Ag2HfBr5I [I4mm]
functional: LDA
remark: doubtful: it includes the strain energy of another functional's geometry
formation energy: -0.9 eV per atom

AlSc2O [P6_3/mmc]
functional: LDA
formation energy: -1.9 eV per atom

Ti3MoCo2 [P-3m1]
functional: r²SCAN
remark: doubtful: it includes the strain energy of another functional's geometry
formation energy: -0.3 eV per atom

Ag2HgI4 [P-42m]
functional: LDA
formation energy: -0.5 eV per atom

Rh2Mg3La4 [P2/m]
functional: r²SCAN
formation energy: -0.4 eV per atom

ordered Al0.75In0.25O [Amm2]
functional: PBEsol
formation energy: -2.2 eV per atom

PdIr2Sc4 [R-3m]
functional: r²SCAN
formation energy: -1.0 eV per atom

SnCaBa2S4 [P2/m]
functional: PBEsol
formation energy: -1.7 eV per atom

Fe3Co3Pd2 [Fmmm]
functional: PBEsol
formation energy: 0.0 eV per atom

Zn2IrMgBa [P4/mmm]
functional: r²SCAN
formation energy: -0.3 eV per atom

HgCs2Se2 [Pbam]
functional: vdW-DF-cx
formation energy: -0.9 eV per atom

Te2Se [P63mc]
functional: r2SCAN+rVV10
formation energy: 0.0 eV per atom

NbWIrCu [Pmm2]
functional: LDA
formation energy: -0.1 eV per atom

Al4Ga3La [P4/mmm]
functional: r²SCAN
formation energy: -0.3 eV per atom

Nb2C [Pnma]
functional: r²SCAN
formation energy: -0.6 eV per atom
experiment: Nb2C (phase not stated): formation enthalpy = -190 kJ/mol, or -0.65641 eV/atom (298 K)

Ca(SH)I [P63mc]
functional: r2SCAN+rVV10
formation energy: -1.4 eV per atom

SnLa2O5 [P2_1/c]
functional: r2SCAN+rVV10
formation energy: -3.1 eV per atom

Sc3NiRu2Ga3 [P-62m]
functional: r²SCAN
formation energy: -0.6 eV per atom

Cu3BaGe2 [P6/mmm]
functional: r²SCAN
formation energy: -0.1 eV per atom

CdI [R-3m]
functional: HSEsol
formation energy: -0.5 eV per atom

MgCa3C6 [Pm]
functional: r²SCAN
formation energy: -0.2 eV per atom

ReBa2RbO6 [P2_1/c]
functional: r²SCAN
formation energy: -2.4 eV per atom

Ag4Au3Sn2 [C2/m]
functional: r²SCAN
formation energy: 0.0 eV per atom

marcasite FeTe2 [Pnnm]
functional: r2SCANh
formation energy: 0.0 eV per atom
experiment: formation enthalpy = -17.2 kcal/mol (298 K)

C6H6Br3N [P2_1/m]
functional: r2SCAN+rVV10
formation energy: -0.1 eV per atom

GaIn2Zr3 [P4/mmm]
functional: PET-OMat-S (machine-learned potential)
formation energy: -0.4 eV per atom

pseudocubic Si3P4 [P-43m]
functional: r²SCAN
formation energy: -0.1 eV per atom

In2Pd4Mg3 [R-3m]
functional: r2SCAN+rVV10
formation energy: -0.6 eV per atom

Al3BSb3As [Amm2]
functional: SevenNet-0 (machine-learned potential)
formation energy: 0.0 eV per atom

Ge0.5In0.5Te [Fm-3m], random alloy
functional: r2SCAN+rVV10
formation energy: -0.2 eV per atom

ThSi [Pnma]
functional: HSEsol
formation energy: -0.8 eV per atom
experiment: formation enthalpy = -30.6 kcal/mol (298 K)

ScYLi2Se4 [P2/m]
functional: PBEsol
formation energy: -1.7 eV per atom